First-principles data

| Formula | Symmetry | Method | Arithmetic mean of the Voigt and Reuss shear moduli [GPa] | Young's modulus E in the Hill approximation [GPa] | Γ-point frequency of the computational cell's topmost phonon branch [cm⁻¹] | Mixing enthalpy with respect to P4/mmm TiAu₂Ga and P4/mmm TiAg₂Ga [meV per atom] | Polycrystalline Poisson's ratio ν (Hill average) | Longitudinal sound velocity vl (polycrystalline) [km/s] |
|---|---|---|---|---|---|---|---|---|
| AgAuGaTi | P4/nmm, tetragonal | MACE-MPA-0 (machine-learned potential) | 21.21 | 59.14 | 201.8 | -16.49 | 0.394 | 3.427 |